Cs2Al2O(AsO4)2 in P-1 was studied in HSE06, where its computed least direct gap equals 5.97 eV and its computed band gap with spin-orbit coupling equals 5.93 eV.

LiTlNpBr5 in C2/c was studied in r2SCAN+rVV10, where its computed least direct gap equals 1.78 eV and its computed band gap with spin-orbit coupling equals 1.61 eV.

FeAuF6 in R-3 was studied in r2SCAN+U, where its computed least direct gap equals 2.19 eV and its computed band gap with spin-orbit coupling equals 1.22 eV.

Within HSE06, KNaSc2Cl8 in P2/m is found to have a computed least direct gap of 4.69 eV and a computed band gap with spin-orbit coupling of 4.67 eV.

Within HSE06, HfNb3O6 in R-3 is found to have a computed least direct gap of 2.23 eV.

BaAs2 in Pc was studied in HSE06, where its computed least direct gap equals 0.85 eV.

CaGa2MoO6 in C2/c was studied in r2SCAN+U, where its computed least direct gap equals 1.61 eV.

Within HSE06, Lu3Al5O12 garnet is found to have a computed least direct gap of 6.65 eV, a density of 6.70 g/cm³ and an energy above competing phases of -27 meV/atom. Experiment gives it a band gap of 7.0 eV (garnet) and a density of 6.7 g/cm³ (garnet).